DFT results

Ti3AlC (Pm-3m), +2.4% biaxial strain in the (001) plane by HSE06 -> lowest optical phonon at the zone centre (negative if imaginary) 198.7 cm⁻¹
TiSn₃S₃Se₅ (P3m1) by PET-MAD-S 1.6+D3(BJ) (machine-learned potential) -> lowest optical phonon at the zone centre (negative if imaginary) 16.35 cm⁻¹
intermetallic Sc₂IrPd (P4/mmm) by r²SCAN -> lowest optical phonon at the zone centre (negative if imaginary) 90.53 cm⁻¹
hafnium iridium silicide HfIrSi₂ (Pmn2₁) by HSE06 -> lowest optical phonon at the zone centre (negative if imaginary) 76.85 cm⁻¹